SnRhMgLu (No. 216) by DFT (r2SCAN) → total spin moment 0.00 μB per formula unit
Mg2GeSiP4 (No. 82) by r²SCAN+rVV10 → total spin moment 0.00 μB per formula unit
PdFeLa2O6 (No. 148) by r²SCAN+rVV10 (remark: not the ground state) → total spin moment 4.0 μB per formula unit
CoMgS2 (No. 122) by DFT (r2SCAN) → total spin moment 0.00 μB per formula unit